Simulation summary

At the DFT-r2SCAN level, La$_{6}$CoZn$_{2}$ [P$\bar{6}$2m] shows an absorption cross section per unit volume of a small sphere in water from 400 to 700 nm of 16 μm²/μm³ and an absorption cross section per unit volume of a small sphere in water from 700 to 1350 nm of 3.4 μm²/μm³.
At the DFT-r2SCAN level, Ti3C2 [C2/m] shows an absorption cross section per unit volume of a small sphere in water from 400 to 700 nm of 14 μm²/μm³ and an absorption cross section per unit volume of a small sphere in water from 700 to 1350 nm of 5.9 μm²/μm³.
At the DFT-r2SCAN level, Y2Au3Zn6 [P-62m] shows an absorption cross section per unit volume of a small sphere in water from 400 to 700 nm of 20 μm²/μm³ and an absorption cross section per unit volume of a small sphere in water from 700 to 1350 nm of 3.2 μm²/μm³.
According to DFT-r2SCAN, BaPt$_{5}$Ge$_{2}$ [Immm] has an absorption cross section per unit volume of a small sphere in water from 400 to 700 nm of 18 μm²/μm³ and an absorption cross section per unit volume of a small sphere in water from 700 to 1350 nm of 5.2 μm²/μm³.
At the DFT-r2SCAN level, Ag5Ga2Al2 [C2/m] shows an absorption cross section per unit volume of a small sphere in water from 400 to 700 nm of 9.4 μm²/μm³ and an absorption cross section per unit volume of a small sphere in water from 700 to 1350 nm of 2.6 μm²/μm³.
At the DFT-r2SCAN level, ScIrAu$_{2}$ [P4/mmm] shows an absorption cross section per unit volume of a small sphere in water from 400 to 700 nm of 8.9 μm²/μm³ and an absorption cross section per unit volume of a small sphere in water from 700 to 1350 nm of 1.6 μm²/μm³.
At the DFT-r2SCAN level, Y$_{3}$Rh$_{2}$Si$_{4}$ [C2/m] shows an absorption cross section per unit volume of a small sphere in water from 400 to 700 nm of 16 μm²/μm³ and an absorption cross section per unit volume of a small sphere in water from 700 to 1350 nm of 6.2 μm²/μm³.
At the DFT-r2SCAN level, Co$_{2}$MnGe [P4/mmm] shows an absorption cross section per unit volume of a small sphere in water from 400 to 700 nm of 9.4 μm²/μm³ and an absorption cross section per unit volume of a small sphere in water from 700 to 1350 nm of 5.0 μm²/μm³.
At the DFT-r2SCAN level, BaPt$_{6}$Ga$_{12}$ [R$\bar{3}$m] shows an absorption cross section per unit volume of a small sphere in water from 400 to 700 nm of 12 μm²/μm³ and an absorption cross section per unit volume of a small sphere in water from 700 to 1350 nm of 3.4 μm²/μm³.
At the DFT-r2SCAN level, Ac$_{2}$AgO$_{4}$ [I4/mmm] shows an absorption cross section per unit volume of a small sphere in water from 400 to 700 nm of 4.7 μm²/μm³ and an absorption cross section per unit volume of a small sphere in water from 700 to 1350 nm of 26 μm²/μm³.
At the DFT-r2SCAN level, Y4Co3Ge8 [Pmm2] shows an absorption cross section per unit volume of a small sphere in water from 400 to 700 nm of 13 μm²/μm³ and an absorption cross section per unit volume of a small sphere in water from 700 to 1350 nm of 8.2 μm²/μm³.
At the DFT-r2SCAN level, Y$_{6}$Al$_{2}$CN [Fm$\bar{3}$m] shows an absorption cross section per unit volume of a small sphere in water from 400 to 700 nm of 13 μm²/μm³ and an absorption cross section per unit volume of a small sphere in water from 700 to 1350 nm of 3.1 μm²/μm³.
At the DFT-r2SCAN level, Pt6SnTe2 [I4mm] shows an absorption cross section per unit volume of a small sphere in water from 400 to 700 nm of 15 μm²/μm³ and an absorption cross section per unit volume of a small sphere in water from 700 to 1350 nm of 4.4 μm²/μm³.
At the DFT-r2SCAN level, LiYPt$_{2}$Ge$_{2}$ [P$\bar{3}$m1] shows an absorption cross section per unit volume of a small sphere in water from 400 to 700 nm of 27 μm²/μm³ and an absorption cross section per unit volume of a small sphere in water from 700 to 1350 nm of 5.0 μm²/μm³.
At the DFT-r2SCAN level, AgAu$_{3}$ [I4/mmm] shows an absorption cross section per unit volume of a small sphere in water from 400 to 700 nm of 34 μm²/μm³ and an absorption cross section per unit volume of a small sphere in water from 700 to 1350 nm of 0.82 μm²/μm³.
At the DFT-r2SCAN level, HfNb$_{2}$Pd$_{9}$ [I4/mmm] shows an absorption cross section per unit volume of a small sphere in water from 400 to 700 nm of 7.3 μm²/μm³ and an absorption cross section per unit volume of a small sphere in water from 700 to 1350 nm of 3.5 μm²/μm³.